Computed values

* monoclinic Ba3FMnO4 in C2/c: r2SCAN (remark: another spin order may be lower) net magnetic moment 4.00 μB per formula unit
* Ba2YAgO3Te in P4/nmm: r2SCAN net magnetic moment 0.00 μB per formula unit
* rhombohedral CrFe7Mo12O48 in R3: r²SCAN+U (remark: the magnetic order is undecided) net magnetic moment 12.00 μB per formula unit
* CuUO4 in P21/c: r²SCAN+U net magnetic moment 0.00 μB per formula unit